Computed values

Formula & Space group & System & Method & Remark & Result & observed \\
\hline
LaPt$_5$Si$_3$ & Cmcm, #63 & - & r2SCAN & - & interband part of Im ε(ω) at a photon energy of 3 eV 12; interband part of Im ε(ω) at a photon energy of 5 eV 8.3 & - \\
KHgP3O9 & P212121 & - & r²SCAN shifted to the HSE06 gap & - & static index of refraction (electronic only) 1.63; electronic dielectric constant 2.67; real refractive index (589 nm) 1.65; birefringence in the long-wavelength limit 0.026; birefringence Δn at 589 nm 0.028; constringence 56 & - \\
SrIn & Fdd2, #43 & - & r2SCAN & - & ω$_p$ 0.91 eV; v$_F$,rms 2.51 ×10⁵ m/s; resistivity–mean free path product (ρλ) 161 ×10⁻¹⁶ Ω m²; smallest intraband plasma frequency 0.68 eV; plasma frequency along the direction where it is highest 1.13 eV; product of resistivity and electron mean free path along the most favourable axis 107 ×10⁻¹⁶ Ω m² & - \\
HP2-SiS2 & P21/c & interstitial S & r²SCAN with HSE06 band edges & - & zero-phonon line (ZPL) for electron capture at q = +1 3.19 eV; Franck–Condon relaxation energy on electron trapping by the +1 charge state 0.62 eV; mean phonon energy ħω for electron capture at q = +1 39 meV; Huang–Rhys factor (lower bound) for electron capture in the +1 charge state 15.8; classical barrier for nonradiative electron capture in the +1 charge state 2.68 eV; emission peak energy for radiative electron capture in charge state +1 2.57 eV & - \\
SrScRh$_4$ & F$\bar{4}$3m, #216 & - & r2SCAN & - & formation enthalpy -0.44 eV/atom & - \\
Sc$_4$Ru$_3$Pd & P4/mmm, #123 & - & GAM & - & theoretical E$_{gap}$ 0.00 eV & - \\
La$_4$AuIn & P2$_1$/m, #11 & - & r2SCAN & - & color coordinate L* 83; CIELAB a* -1; CIELAB yellow-blue coordinate b* 5; C* 5 & - \\
Ga$_2$Al$_2$NP$_3$ & Cm, #8 & - & r2SCAN & - & formation enthalpy -0.63 eV/atom & - \\
HgGaAlTe2SSe & P1 & - & r2SCAN & - & average distance from Te to its 3 nearest neighbors 2.680 Å & - \\
Gd$_3$BiO$_7$ & P$\bar{1}$, #2 & - & r2SCAN & - & shear modulus G 71.9 GPa; elastic modulus 185 GPa; Poisson's ratio 0.29; ρ$_{calc}$ 8.34 g/cm³; bulk modulus −V(∂P/∂V) 146 GPa; elastic anisotropy (universal index) 0.06 & - \\
Sr$_2$Bi$_2$O$_2$S$_3$ & C2/m, #12 & S$_{O}$ defect & r²SCAN with HSE06 band edges & further charges may be stable & transition level (+2/0) below E$_c$ 1.73 eV; transition level (0/−2) above E$_v$ 1.83 eV; transition level (0/−2) below E$_c$ 0.25 eV & - \\
Cd$_2$Mg$_3$SSe$_4$ & R3m, #160 & - & PBEsol & without LO-TO splitting & highest optical phonon frequency at Γ 361 cm-1 & - \\
scheelite-type LuVO4 & I41/a & - & PBEsol & - & ρ$_{calc}$ 7.17 g/cm³; formation energy with respect to competing phases 22 meV per atom & LuVO4 (zircon type, I41/amd): density = 6.23 g/cm³ \\
LaTa3O9 & C2/m & O vacancy, site 4i at 0.32 0 0.0, in the growth that favours it most & r²SCAN with HSE06 band edges & further charges may be stable & formation energy ΔE$_f$ with the Fermi level at the center of the bandgap -2.77 eV & - \\
Ba$_2$LaSnS$_5$ & Cmc2$_1$, #36 & - & HSE06 with spin–orbit coupling & - & undoped c-axis Seebeck coefficient at room temperature 15 uV/K; undoped c-axis Seebeck coefficient at 600 K 27 uV/K; undoped c-axis Seebeck coefficient at 900 K 28 uV/K & - \\
HfTi2Ni3PdAs4 & Pm & - & r2SCAN & - & elastic constant C$_{11}$ 211 GPa; elastic constant C$_{12}$ 105 GPa; elastic constant C$_{13}$ 96.8 GPa; elastic constant C$_{22}$ 223 GPa; elastic constant C$_{23}$ 111 GPa; elastic constant C$_{33}$ 266 GPa & - \\
Ti$_4$AgIn$_3$ & I4/mmm, #139 & - & r2SCAN & - & electric field gradient V$_{zz}$ at Ti -0.99 ×10²¹ V/m²; η$_Q$(Ti) 0.88; unsigned quadrupole coupling constant (QCC) of Ti 5.93 MHz; highest nuclear quadrupole resonance frequency of titanium 1.17 MHz; electric field gradient V$_{zz}$ at Ag -9.20 ×10²¹ V/m²; η$_Q$(Ag) 0.00 & - \\
Pmc2$_1$ InGaN$_2$ (100) [wurtzite (11-20)]/Fm$\bar{3}$m potassium telluride (110) heterostructure & - & - & r²SCAN+rVV10 with HSE06 band edges & - & valence band offset E$_v$(InGaN$_2$) − E$_v$(K$_2$Te) -0.0368 eV; conduction band offset E$_c$(InGaN$_2$) − E$_c$(K$_2$Te) -1.22 eV & - \\
CuMg$_6$CoO$_8$ & P4/mmm, #123 & - & r²SCAN+U & - & atomic volume 9.3 Å3/atom & - \\
Cd$_2$OSe & I$\bar{4}$2d, #122 & - & HSE06 with spin–orbit coupling & - & intrinsic S at 600 K -579 uV/K; intrinsic S at 900 K -392 uV/K & - \\
cesium tribromide & Pnma, #62 & - & r²SCAN+rVV10 & - & Cs 5p PDOS per atom integrated over occupied states 6.0; mean energy of the filled cesium 5p states measured from the valence band edge -6.58 eV; Br 4p PDOS per atom integrated over occupied states 5.3; mean energy of the filled bromine 4p states measured from the valence band edge -1.50 eV & - \\
PbMgF$_4$ & Cmcm, #63 & - & MS-B86bl & - & theoretical direct band gap 5.400 eV & - \\
C$_4$H$_7$CuNO$_5$ & P2$_1$/c, #14 & - & HSE06 & - & theoretical min. direct gap 4.33 eV & - \\
largely disordered AlMg on amorphous ZrO2 with 4.5 O/nm² between them & - & - & r²SCAN with HSE06 band edges & a learned potential made the glass; doubtful & p-SBH 4.391 eV & - \\